Computed values

[r2SCAN] trigonal Hg5Cd3S7Se (P3m1, #156): volume of the unit cell = 421.2 Å³, number of formula units Z = 1
[r2SCAN] orthorhombic HgRbCs2F5 (Cmmm, #65): volume of the unit cell (Z = 4) = 838.8 Å³, volume per atom = 23.30 Å³
[r2SCAN] rhombohedral VLa2MgO6 (R-3, #148): volume of the unit cell (hexagonal axes) = 356.2 Å³, number of atoms in the cell = 30, volume per atom = 11.87 Å³
[PET-OMat-S (machine-learned potential)] hexagonal RuMoSi (P-6m2, #187): volume of the unit cell (Z = 1) = 42.25 Å³
[PET-OMAD-S (machine-learned potential)] WAl (Fd-3m): volume of the unit cell (16 atoms) = 240.5 Å³
[PBEsol] SrSnCO (P3m1): volume of the unit cell (4 atoms) = 74.57 Å³, volume per atom = 18.64 Å³
[r2SCAN] orthorhombic AuRbS2 (Pmmm, #47): volume of the unit cell = 113.0 Å³, number of formula units Z = 1
[PBEsol] hexagonal NiPdLa2Sb2 (P-6m2, #187): volume of the unit cell = 142.8 Å³, number of formula units Z = 1, volume per atom = 23.80 Å³